| Crystal | Symmetry | Theory | Result |
|---|---|---|---|
| Y3Zn4In2 | C2/m | r2SCAN | field gradient Vzz (In) 10.1 ×10²¹ V/m²; field gradient's asymmetry (In) 0.02; quadrupole coupling size (In) 189 MHz; highest NQR line (In) 31.6 MHz |
| HfNb15 | Pm-3m | r2SCAN | field gradient Vzz (Hf) 0.00 ×10²¹ V/m² |
| tetragonal NaPa(AsO4)2 | I-4m2, no. 119 | r2SCAN | field gradient Vzz (Na) 0.89 ×10²¹ V/m²; field gradient's asymmetry (Na) 0.00; quadrupole coupling size (Na) 2.24 MHz; highest NQR line (Na) 1.12 MHz; field gradient Vzz (Pa) -22.3 ×10²¹ V/m²; field gradient's asymmetry (Pa) 0.00 |
| monoclinic C14H13AgClN5O4 | P21/m, no. 11 | r2SCAN+rVV10 | field gradient Vzz (Ag) -23.6 ×10²¹ V/m²; field gradient's asymmetry (Ag) 0.40; field gradient Vzz (Cl) -0.35 ×10²¹ V/m²; field gradient's asymmetry (Cl) 0.42; quadrupole coupling size (Cl) 0.698 MHz; highest NQR line (Cl) 0.359 MHz |
| orthorhombic HfNb | Imma, no. 74 | r2SCAN | field gradient Vzz (Hf) -3.75 ×10²¹ V/m²; field gradient's asymmetry (Hf) 0.50; quadrupole coupling size (Hf) 305 MHz; highest NQR line (Hf) 63.7 MHz; field gradient Vzz (Nb) 4.31 ×10²¹ V/m²; field gradient's asymmetry (Nb) 0.21 |
| tetragonal Zr2Ni2Sn | P4/mbm, no. 127 | r2SCAN | field gradient Vzz (Zr) 7.14 ×10²¹ V/m²; field gradient's asymmetry (Zr) 0.84; quadrupole coupling size (Zr) 30.4 MHz; highest NQR line (Zr) 8.25 MHz; field gradient Vzz (Ni) -3.39 ×10²¹ V/m²; field gradient's asymmetry (Ni) 0.73 |
| cubic ordered Mg0.5Zn0.5Ni2 | F-43m, no. 216 | r2SCAN | field gradient Vzz (Mg) 0.00 ×10²¹ V/m²; field gradient Vzz (Ni) -2.27 ×10²¹ V/m²; field gradient's asymmetry (Ni) 0.00; quadrupole coupling size (Ni) 8.88 MHz; highest NQR line (Ni) 4.44 MHz; field gradient Vzz (Zn) 0.00 ×10²¹ V/m² |
| orthorhombic Ti5Co6Ga | Immm, no. 71 | r2SCAN | field gradient Vzz (Ga) -1.36 ×10²¹ V/m²; field gradient's asymmetry (Ga) 0.45; quadrupole coupling size (Ga) 5.60 MHz; highest NQR line (Ga) 2.89 MHz |
| rhombohedral Mg2Co3Zn | R-3m, no. 166 | r2SCAN | field gradient Vzz (Mg) -0.57 ×10²¹ V/m²; field gradient's asymmetry (Mg) 0.00; quadrupole coupling size (Mg) 2.73 MHz; highest NQR line (Mg) 0.818 MHz; field gradient Vzz (Co) -3.24 ×10²¹ V/m²; field gradient's asymmetry (Co) 0.31 |
| La2Ni4GaAs3 | P-4m2 | r2SCAN | field gradient Vzz (La) -4.84 ×10²¹ V/m²; field gradient's asymmetry (La) 0.43; quadrupole coupling size (La) 24.1 MHz; highest NQR line (La) 5.07 MHz; field gradient Vzz (Ga) -8.98 ×10²¹ V/m²; field gradient's asymmetry (Ga) 0.00 |
| orthorhombic LaGeF | Cmcm, no. 63 | r2SCAN | field gradient Vzz (La) -3.75 ×10²¹ V/m²; field gradient's asymmetry (La) 0.61; quadrupole coupling size (La) 18.7 MHz; highest NQR line (La) 3.84 MHz; field gradient Vzz (Ge) -8.56 ×10²¹ V/m²; field gradient's asymmetry (Ge) 0.71 |
| trigonal RbNaTaBr6 | P-31c, no. 163 | r2SCAN+rVV10 | field gradient Vzz (Rb) -1.31 ×10²¹ V/m²; field gradient's asymmetry (Rb) 0.52; quadrupole coupling size (Rb) 4.24 MHz; highest NQR line (Rb) 2.22 MHz; field gradient Vzz (Na) 0.24 ×10²¹ V/m²; field gradient's asymmetry (Na) 0.24 |
| Ti2Ta4Nb5 | P-1 | r2SCAN | field gradient Vzz (Ti) -1.40 ×10²¹ V/m²; field gradient's asymmetry (Ti) 0.76; quadrupole coupling size (Ti) 8.38 MHz; highest NQR line (Ti) 1.69 MHz |
| monoclinic Sc5MgP6 | C2/m, no. 12 | r2SCAN | field gradient Vzz (Mg) 0.07 ×10²¹ V/m²; field gradient's asymmetry (Mg) 0.11; quadrupole coupling size (Mg) 0.320 MHz; highest NQR line (Mg) 0.096 MHz |
| trigonal Ti8Al4C3O | P-3m1, no. 164 | r2SCAN | field gradient Vzz (O) -1.09 ×10²¹ V/m²; field gradient's asymmetry (O) 0.00; quadrupole coupling size (O) 0.676 MHz; highest NQR line (O) 0.203 MHz |
| Y2Au2Zn | P4/mbm | r2SCAN | field gradient Vzz (Y) 4.88 ×10²¹ V/m²; field gradient's asymmetry (Y) 0.47; field gradient Vzz (Zn) 4.27 ×10²¹ V/m²; field gradient's asymmetry (Zn) 0.00; quadrupole coupling size (Zn) 12.6 MHz; highest NQR line (Zn) 3.78 MHz |
| tetragonal Ba2In3Ga4Ge | P-4m2, no. 115 | r2SCAN | field gradient Vzz (Ba) 2.00 ×10²¹ V/m²; field gradient's asymmetry (Ba) 0.39; quadrupole coupling size (Ba) 11.4 MHz; highest NQR line (Ba) 5.85 MHz; field gradient Vzz (Ge) -10.8 ×10²¹ V/m²; field gradient's asymmetry (Ge) 0.00 |
| monoclinic Li3Mn2HfSe6 | C2/m, no. 12 | r2SCAN | field gradient Vzz (Mn) -0.24 ×10²¹ V/m²; field gradient's asymmetry (Mn) 0.06; quadrupole coupling size (Mn) 1.91 MHz; highest NQR line (Mn) 0.572 MHz; field gradient Vzz (Hf) -1.30 ×10²¹ V/m²; field gradient's asymmetry (Hf) 0.53 |
| cubic Ba2LaTaO6 | Fm-3m, no. 225 | r2SCAN | field gradient Vzz (Ba) 0.00 ×10²¹ V/m²; field gradient Vzz (La) 0.00 ×10²¹ V/m²; field gradient Vzz (Ta) 0.00 ×10²¹ V/m²; field gradient Vzz (O) -2.07 ×10²¹ V/m²; field gradient's asymmetry (O) 0.00; quadrupole coupling size (O) 1.28 MHz |
| cubic Pd3VS4 | P-43m, no. 215 | r2SCAN | field gradient Vzz (V) 0.00 ×10²¹ V/m²; field gradient Vzz (S) -8.94 ×10²¹ V/m²; field gradient's asymmetry (S) 0.00; quadrupole coupling size (S) 15.0 MHz; highest NQR line (S) 7.50 MHz |
| TlAgAcCl5 | C2/c | r2SCAN+rVV10 | field gradient Vzz (Tl) 9.84 ×10²¹ V/m²; field gradient's asymmetry (Tl) 0.55; field gradient Vzz (Ag) -5.25 ×10²¹ V/m²; field gradient's asymmetry (Ag) 0.20; field gradient Vzz (Ac) 14.0 ×10²¹ V/m²; field gradient's asymmetry (Ac) 0.95 |
| tetragonal CrRhPt2 | I4/mmm, no. 139 | r2SCAN | field gradient Vzz (Rh) -4.56 ×10²¹ V/m²; field gradient's asymmetry (Rh) 0.00 |
| Ba2NiRhZn6 | R-3m | r2SCAN | field gradient Vzz (Ba) -2.50 ×10²¹ V/m²; field gradient's asymmetry (Ba) 0.03; quadrupole coupling size (Ba) 14.3 MHz; highest NQR line (Ba) 7.13 MHz; field gradient Vzz (Ni) 3.99 ×10²¹ V/m²; field gradient's asymmetry (Ni) 0.01 |
| orthorhombic SrAuGa3 | Cmcm, no. 63 | r2SCAN | field gradient Vzz (Sr) 3.04 ×10²¹ V/m²; field gradient's asymmetry (Sr) 0.13; quadrupole coupling size (Sr) 22.4 MHz; highest NQR line (Sr) 3.73 MHz |